Simulation summary

1. Ta4RhAu3 in I4/mmm: PBEsol unit cell volume (Z = 2) 263.1 Å³
2. orthorhombic PtSi: PET-OMat-S (machine-learned potential) volume of the conventional unit cell (Z = 4) 122.5 Å³
3. orthorhombic Pt2Sc2Si3 in Cmcm: r²SCAN conventional cell volume 459.2 Å³, number of formula units Z 4
4. InP in P63/mmc: r²SCAN cell volume (Z = 2) 84.37 Å³, volume per atom 21.09 Å³
5. orthorhombic Co6IrPd in Pmm2: SevenNet-l3i5 (machine-learned potential) cell volume V 97.59 Å³, number of atoms in the cell 8
6. YCoAl2 in Cmmm: r²SCAN conventional cell volume 294.7 Å³, number of atoms in the cell 16, volume per atom 18.42 Å³
7. Sr2SnI6 in C2/m: r2SCAN+D3(BJ) volume of the conventional unit cell (Z = 2) 800.3 Å³, volume per atom 44.46 Å³
8. hexagonal Ga3ZnPt2Mg3 in P-62m: r2SCAN+SOC cell volume V (Z = 1) 145.6 Å³
9. RuPt in Pmma: LDA unit-cell volume 55.76 Å³, number of formula units Z 2
10. monoclinic ordered Ta0.5Nb0.5P in C2: PET-OMat-S (machine-learned potential) unit cell volume 385.1 Å³, number of atoms in the cell 24
11. orthorhombic Ni2Pt3PdFe2 in Pmmm: EAM (force field) unit cell volume (Z = 1) 102.3 Å³, volume per atom 12.79 Å³
12. CsCl-type AlRh: SevenNet-l3i5 (machine-learned potential) unit cell volume 27.16 Å³, number of atoms in the cell 2
13. MgZn6Se5Te2 in R3m: vdW-DF-cx unit-cell volume (hexagonal axes, Z = 3) 1078 Å³
14. BaLa2Au in P4mm: WC unit cell volume 134.1 Å³, number of formula units Z 1, volume per atom 33.52 Å³
15. orthorhombic Al9WMo2 in Fmmm: PBEsol unit cell volume 714.8 Å³, number of atoms in the cell 48, volume per atom 14.89 Å³
16. rhombohedral ordered In0.6Al0.4P in R-3m: r²SCAN volume of the conventional unit cell (hexagonal axes, 30 atoms) 565.0 Å³, volume per atom 18.83 Å³
17. alpha-CaB4O7: optB86b-vdW cell volume (96 atoms) 946.6 Å³
18. monoclinic PuGeF7 in P21: r²SCAN unit cell volume 259.9 Å³, number of atoms in the cell 18, volume per atom 14.44 Å³
19. cubic AlN in F-43m: PBEsol cell volume V 84.47 Å³, number of formula units Z 4, volume per atom 10.56 Å³
20. tetragonal Zn2Ni2SbAs in P4mm: SevenNet-l3i5 (machine-learned potential) cell volume V 92.65 Å³, number of formula units Z 1, volume per atom 15.44 Å³
21. tetragonal WBaO4: LDA volume of the conventional unit cell 378.7 Å³, number of formula units Z 4, volume per atom 15.78 Å³
22. tetragonal LiMgCa in I4mm: PBEsol conventional cell volume 160.4 Å³, number of atoms in the cell 6
23. LiNiVO4 in C2/c: r2SCAN+U conventional cell volume 549.9 Å³, number of atoms in the cell 56, volume per atom 9.820 Å³
24. tetragonal AlGaInTe4 in I-4: PBEsol unit cell volume (14 atoms) 450.0 Å³
25. tetragonal InRuZrMg in P4mm: PBEsol conventional cell volume (Z = 1) 75.00 Å³
26. tetragonal SrAg2SiS4 in I-42m: PBE volume of the unit cell (Z = 2) 358.6 Å³
27. triclinic LiGaPO4F in P-1: r²SCAN unit cell volume (Z = 2) 166.6 Å³
28. GaAl2B3 in P-3m1: r²SCAN unit-cell volume 128.3 Å³, number of formula units Z 2, volume per atom 10.69 Å³
29. monoclinic NiPd2PtSi4 in Pm: MACE-MPA-0 (machine-learned potential) conventional cell volume 113.9 Å³, number of atoms in the cell 8
30. monoclinic Ge5Si2C5 in Pm: PET-OMat-S (machine-learned potential) unit cell volume 161.1 Å³, number of formula units Z 1
31. rhombohedral BeY6I12 in R-3: r²SCAN volume of the unit cell (hexagonal axes) 2228 Å³, number of atoms in the cell 57, volume per atom 39.08 Å³
32. Heusler Pd2ZrAl in Fm-3m: MACE-MPA-0 (a learned potential that was trained on PBE), at its own relaxed structure and not DFT's unit cell volume (Z = 4) 271.4 Å³